First-principles data

Q: What does r2SCAN, with independent particles give for PaCo₁₂B₆ [R3̄m]?
A: The k_film(193 nm) is 2.12 and the n (film, λ = 193 nm) is 1.89.

Q: What does r²SCAN give for Ba₂Mg₆Sn₃ [P6̄2m]?
A: The average Ba Bader charge is 1.22 e, the average Mg Bader charge is 1.18 e and the average Sn Bader charge is -2.78 e.